First-principles data

Calculations on PtW3 (No. 223) (on the lattice of Nb3Pt) with MACE-MPA-0 (machine-learned potential) yield a modulus of rigidity (Hill average) of 40.84 GPa, a polycrystalline Young's modulus (Hill) of 111.8 GPa, a c11 of 263.5 GPa, a c12 of 80.61 GPa, a c44 of 22.16 GPa and a Poisson's ratio (Voigt–Reuss–Hill average) of 0.368. With r²SCAN, we obtain for UCdNa4O6 (No. 12) an E_hull of 16 meV per atom, a cohesive energy of 4.62 eV per atom, a mass per unit volume of 5.79 g/cm³ and a heat of formation with spin-orbit effects included of -2.322 eV per atom.